First-principles data

RhNiCu₂ (R3̄m), (112̄0) slab, d_slab = 3.9 Å by PBEsol+DMFT → electronic specific-heat coefficient γ 23.084 mJ/(mol K²)
Ru₂Al₃ (P3̄m1) by PBEsol+DMFT → electronic specific-heat coefficient γ 3.445 mJ/(mol K²)
orthorhombic nickel germanide (NiGe), +2.4% shear deformation between [100] and [001] by PBEsol+DMFT → electronic specific-heat coefficient γ 1.452 mJ/(mol K²)
TiCuZn (P4mm) by PBEsol+DMFT → electronic specific-heat coefficient γ 8.964 mJ/(mol K²)